Computed values

Compound, Symmetry, Method, Reflectivity for light of wavelength 450 nm [%], Reflectivity for light of wavelength 550 nm [%], Reflectivity for light of wavelength 633 nm [%], Reflectivity for light of wavelength 650 nm [%]
Ta₂RhAu, "P4mm, tetragonal", r²SCAN, 55, 52, 52, 51
Sc₈RuAg₂, "C2/m, monoclinic", r²SCAN, 47, 48, 49, 50
ZrNiSi, P21/m, r²SCAN, 48, 49, 52, 52
CaCu₂Zn₅, "Immm, orthorhombic", r²SCAN, 72, 83, 84, 84
SnBi, "I4̄m2, tetragonal", r2SCAN+rVV10, 84, 86, 87, 87
Hf2AsP, P63/mmc, r²SCAN, 45, 46, 49, 51
Co₂Ir, "Cmcm, orthorhombic", r²SCAN, 68, 68, 67, 67
Bi₃S₄, "C2/m, monoclinic", r2SCAN+rVV10, 44, 38, 37, 36